1. RbCdAuS2 (Pcca): r2SCAN+rVV10 (remark: the crystal is unstable) ΔE_rxn for S(s) loss 0.57 eV per S atom